Calculated properties

compound & space group & theory & result \\
\hline
VSb$_{2}$O$_{6}$ & P-31m & r2SCAN+U & unit cell volume (Z = 1) 106.9 Å³ \\
Tl2AlInSe4 & I-42m & PBEsol & conventional cell volume 418.2 Å³; number of atoms in the cell 16 \\
CuMg30GaTi8N32 & P1 & r2SCANh & unit-cell volume 845.3 Å³; number of atoms in the cell 72 \\
PdB$_{2}$S$_{4}$ & C2/m & r2SCAN+rVV10 & cell volume V (Z = 2) 262.8 Å³ \\
BiLiO$_{3}$ & R3c & rev-vdW-DF2 & unit cell volume (hexagonal axes, Z = 6) 355.2 Å³ \\
Cr1 Mo2 N2 Si1 & P4mm & r2SCAN & volume of the unit cell (6 atoms) 65.55 Å³; volume per atom 10.92 Å³ \\
β-cristobalite SiO2 & I-42d & PBEsol & volume of the conventional unit cell 184.2 Å³; number of formula units Z 4 \\
TaKO$_{2}$ & R3m & SevenNet-l3i5 (machine-learned potential) & cell volume V (hexagonal axes, Z = 3) 153.8 Å³ \\
rock-salt ScSb & Fm-3m & r2SCAN+rVV10 & unit cell volume 201.2 Å³; number of atoms in the cell 8 \\
V$_{2}$NiP$_{2}$O$_{10}$ & P2$_{1}$/c & PBE+U & volume of the conventional unit cell (30 atoms) 351.3 Å³ \\
Ag & R-3m & SOGGA & unit cell volume (hexagonal axes, 9 atoms) 147.6 Å³ \\
TiZrCa$_{2}$O$_{6}$ & Amm2 & MACE-MPA-0+D3(BJ) (machine-learned potential) & cell volume (20 atoms) 271.7 Å³; volume per atom 13.58 Å³ \\
Cd$_{2}$AsI & I-42d & HISS & unit cell volume 540.0 Å³; number of atoms in the cell 16 \\
TmPr$_{2}$Cs$_{3}$S$_{6}$ & C2/m & r2SCAN+rVV10 & cell volume V 724.1 Å³; number of formula units Z 2 \\
Mg$_{2}$Si & P31m & PBE & unit cell volume 340.0 Å³; number of atoms in the cell 18; volume per atom 18.89 Å³ \\
GaAu$_{3}$Sc$_{4}$ & R-3m & r2SCAN & unit cell volume (hexagonal axes, Z = 3) 462.7 Å³ \\
BeCaF$_{4}$ & Cmcm & PBE & volume of the unit cell (Z = 4) 336.0 Å³ \\
AuGeNbO$_{5}$ & R-3m & r2SCAN & unit cell volume (hexagonal axes, 48 atoms) 622.1 Å³ \\
Sn$_{2}$NiCu$_{5}$ & I4/mmm & PET-OMat-S (machine-learned potential) & unit cell volume 226.8 Å³; number of atoms in the cell 16 \\
Zr$_{3}$Mg$_{2}$O$_{8}$ & C2/m & SevenNet-l3i5 (machine-learned potential) & unit cell volume 347.6 Å³; number of formula units Z 2 \\
AlScInN3 & Imm2 & PET-MAD-S 1.6 (machine-learned potential) & cell volume 128.9 Å³; number of formula units Z 2 \\
double perovskite La$_{2}$LiSbO$_{6}$ & - & HSE06 & conventional cell volume 257.8 Å³; number of formula units Z 2 \\
Cu$_{7}$RaK$_{3}$S$_{6}$ & C2/m & r2SCAN & cell volume V (Z = 2) 738.5 Å³; volume per atom 21.72 Å³ \\
ScBSO$_{2}$ & Cc & PBE & unit cell volume (20 atoms) 253.7 Å³ \\
PrCsTeCl$_{2}$ & Pnma & r2SCAN+rVV10 & conventional cell volume (Z = 4) 724.8 Å³ \\
antifluorite Na$_{2}$O & - & HSE06 & unit cell volume 167.2 Å³; number of atoms in the cell 12 \\
RaAu2SnS4 & I222 & r2SCAN & unit-cell volume 442.6 Å³; number of formula units Z 2 \\
Cu$_{4}$Pt$_{5}$Mo & P4/mmm & r2SCAN & unit cell volume 138.4 Å³; number of formula units Z 1 \\
AuAg$_{3}$La$_{4}$ & P4/mmm & BEEF-vdW & volume of the unit cell (Z = 1) 228.0 Å³ \\
FeLuO$_{3}$ & Pnma & r2SCAN+rVV10 & cell volume 237.8 Å³; number of formula units Z 4; volume per atom 11.89 Å³ \\
Sn$_{2}$PbInTi$_{8}$ & Imm2 & PET-OMAD-S (machine-learned potential) & cell volume (24 atoms) 431.2 Å³; volume per atom 17.96 Å³ \\
Al$_{2}$Ga$_{3}$P$_{4}$As & Imm2 & SevenNet-l3i5 (machine-learned potential) & volume of the unit cell 425.5 Å³; number of formula units Z 2 \\